Calculated properties

compound; space group; case; method; remark; result
monoclinic InGa3N4; Cm; Sn substituting for In (Sn_In); r2SCAN with HSE06 band edges; further charges may be stable; "E(1+/0) - E_VBM 2.16 eV; E_CBM - E(1+/0) 0.02 eV"
orthorhombic Pt6Cu5Au; Immm; -; r2SCAN; -; cell volume per atom 14 Å3/atom